When orthorhombic DyCr6Ge6 (space group Amm2) is calculated with r2SCAN meta-GGA, the states at the Fermi level is 0.32 per eV per atom.
We ran r2SCAN meta-GGA on monoclinic AgCoSe2 (space group C2/m) and found that its states at the Fermi level is 0.046 per eV per atom.
When LaRh2Sn (space group Pmmn) is calculated with r2SCAN meta-GGA, the states at the Fermi level is 0.50 per eV per atom.
When Y3Rh8In (space group R3m) is calculated with r2SCAN meta-GGA, the states at the Fermi level is 0.87 per eV per atom.